Cs2NiH4 [I4/mmm]
functional: MACE-MPA-0 (machine-learned potential)
volume of the conventional unit cell (Z = 2): 335.9 Å³

KBa2P [R-3m]
functional: r²SCAN
unit cell volume (hexagonal axes): 681.8 Å³
number of atoms in the cell: 12